First-principles data

DFT-r2SCAN run on Ba5Sr2 (R-3m) finished: atomization energy per atom = 1.98 eV per atom, crystal density = 3.26 g/cm3
DFT-r2SCAN run on Hf3Cu4Si2 (P-62m), cobalt-for-copper substitution (12-fold site), substitution level 1/12 finished: cell length a = 6.277 angstrom, unit cell dimension c = 3.927 angstrom, mean distance between the dopant and its 12 nearest neighbours = 2.724 angstrom, change in average atomic volume = -0.481 %